Calculated properties

formula	symmetry	functional	result
YTaPt₆	P4/mmm	r2SCAN	density of states at the Fermi level with spin-orbit coupling 0.12 per eV per atom; spin-orbit-corrected cohesive energy E_coh 6.20 eV/atom
Tl₆OSe₂	C2/m	r2SCAN+rVV10	density of states at the Fermi level with spin-orbit coupling 0.03 per eV per atom
ScPdSn	P-62m	r2SCAN	density of states at the Fermi level with spin-orbit coupling 0.29 per eV per atom
Rh₄SnAs₃	Pm	r2SCAN	density of states at the Fermi level with spin-orbit coupling 0.43 per eV per atom
Sc₂RhPtAl₄	Amm2	r2SCAN	density of states at the Fermi level with spin-orbit coupling 0.52 per eV per atom; spin-orbit-corrected cohesive energy E_coh 5.05 eV/atom
LaIr3P2	C2/m	r2SCAN	density of states at the Fermi level with spin-orbit coupling 0.23 per eV per atom; spin-orbit-corrected cohesive energy E_coh 5.88 eV/atom
V₃Ir₅	Amm2	r2SCAN	density of states at the Fermi level with spin-orbit coupling 0.52 per eV per atom; spin-orbit-corrected cohesive energy E_coh 6.28 eV/atom
CsOsIrP₂	I-4m2	r2SCAN	density of states at the Fermi level with spin-orbit coupling 0.25 per eV per atom
V₃WFe₂	P4/mmm	r2SCAN	density of states at the Fermi level with spin-orbit coupling 0.71 per eV per atom; spin-orbit-corrected cohesive energy E_coh 5.16 eV/atom
Sr2PdZn3Sn4	P-4m2	r2SCAN	density of states at the Fermi level with spin-orbit coupling 0.35 per eV per atom
Sc₄Rh₂PtZn	R-3m	r2SCAN	density of states at the Fermi level with spin-orbit coupling 0.47 per eV per atom; spin-orbit-corrected cohesive energy E_coh 5.09 eV/atom
SrPdAuGa₂	I-4m2	r2SCAN	density of states at the Fermi level with spin-orbit coupling 0.40 per eV per atom
Ba₂IrIn	Cm	r2SCAN+rVV10	density of states at the Fermi level with spin-orbit coupling 0.79 per eV per atom
Ba₂Pd₄AgBi₃	P-4m2	r2SCAN+rVV10	density of states at the Fermi level with spin-orbit coupling 0.46 per eV per atom
ScPtSn	P-62m	r2SCAN	density of states at the Fermi level with spin-orbit coupling 0.31 per eV per atom
MgHf₃Mn₂	P4/mmm	r2SCAN	density of states at the Fermi level with spin-orbit coupling 0.30 per eV per atom; spin-orbit-corrected cohesive energy E_coh 4.35 eV/atom
NiCoTe₂	P-4m2	r2SCAN+rVV10	density of states at the Fermi level with spin-orbit coupling 0.61 per eV per atom
YNiSb	P63/mmc	r2SCAN	density of states at the Fermi level with spin-orbit coupling 0.42 per eV per atom
Ni₃AuGa₂	P4/mmm	r2SCAN	density of states at the Fermi level with spin-orbit coupling 0.46 per eV per atom
YPdSn₂	P4/nmm	r2SCAN	density of states at the Fermi level with spin-orbit coupling 0.29 per eV per atom
Ir2AuZn4	Cmmm	r2SCAN	density of states at the Fermi level with spin-orbit coupling 0.28 per eV per atom
Fe₂Pt₂Cu₃	C2/m	r2SCAN	density of states at the Fermi level with spin-orbit coupling 0.46 per eV per atom; spin-orbit-corrected cohesive energy E_coh 4.59 eV/atom
Ca3Au4Zn2In2	P-3m1	r2SCAN	density of states at the Fermi level with spin-orbit coupling 0.43 per eV per atom
Sc₄In₃Sn	Pmma	r2SCAN	density of states at the Fermi level with spin-orbit coupling 0.61 per eV per atom